Computed values

At the DFT-HSE06 level, Cd6HfO8 [Fm-3m] shows a c44 of 52.50 GPa, a νH of 0.334, a longitudinal wave velocity of the polycrystalline aggregate of 4.904 km s⁻¹, an aggregate shear-wave velocity VS of 2.448 km s⁻¹ and a Debye temperature from elastic wave velocities of 340.8 K.
According to MACE-MPA-0 (machine-learned potential), rhombohedral Al3Ga4P6As [R3m, no. 160] has a c44 of 37.39 GPa, a νH of 0.287, a calculated Vickers hardness (empirical relation) of 6.407 GPa, a longitudinal wave velocity of the polycrystalline aggregate of 6.394 km s⁻¹, an aggregate shear-wave velocity VS of 3.494 km s⁻¹ and a Debye temperature from elastic wave velocities of 419.3 K.